Computed values

According to SOGGA, SiGeS2Se2 in Imma (remark: doubtful: it includes the strain energy of another functional's geometry) has an energy of mixing from SiSSe and GeSSe in the Cmmm structure of 0.284 meV/atom.